When hexagonal zirconium monoxide is calculated with r²SCAN, the density is 6.92 g/cm³, the energy relative to competing phases is -42 meV/atom, the atomization energy per atom is 7.17 eV/atom and the total density of states (TDOS) at E$_{F}$ is 0.02 per eV per atom.

When Al$_{2}$VO$_{5}$ [#63] is calculated with r2SCAN+U, the density is 3.82 g/cm³.

We ran r²SCAN on SrCa$_{2}$ [#59] and found that its density is 1.95 g/cm³.

We ran r²SCAN on Co$_{6}$AlGe [#123] and found that its density is 8.34 g/cm³, its atomization energy per atom is 4.59 eV/atom and its total density of states (TDOS) at E$_{F}$ is 0.38 per eV per atom.